First-principles data

| Formula | Symmetry | Method | E<sub>hull</sub> [meV/atom] | Cohesive energy (E<sub>coh</sub>) [eV per atom] | Density ρ [g/cc] | net magnetic moment [μB per formula unit] | Formation energy with SOC [eV per atom] |
|---|---|---|---|---|---|---|---|
| LaCm3(PO4)4 | Cm | r2SCAN meta-GGA | 20 | 6.27 | 6.63 | 7 | -3.160 |